Simulation summary

ordered Hf₀.₂Zr₀.₈Zn [P4/mmm, #123], uniaxial [100] strain of +1.6% by hybrid DFT (HSE06) -> theoretical energy band gap 0.0 eV
ordered AlP₀.₆₂₅Sb₀.₃₇₅ [Pm, #6], at the lattice parameters of Ga₈P₅Sb₃ by hybrid DFT (HSE06) -> theoretical energy band gap 1.0 eV
F₅GdPb [C2/c, #15] by hybrid DFT (HSE06) -> theoretical energy band gap 6.5 eV
InMgY₂ [P4/mmm, #123] by DFT (r2SCAN) -> theoretical energy band gap 0.0 eV
Y2Pd4Sn [R-3m] by TM -> theoretical energy band gap 0.0 eV
Cd₂Te₃Zn [Imm2, #44] by DFT (LDA) -> theoretical energy band gap 0.5 eV
Dy₄GaS₉Sb [Aea2, #41] by HSEsol (remark: 4f levels left out) -> theoretical energy band gap 3.0 eV [lab value: band gap = 2.58 eV (orthorhombic)]
BrH₆N₂Tl [C2/c, #15] by hybrid DFT (HSE06) -> theoretical energy band gap 4.5 eV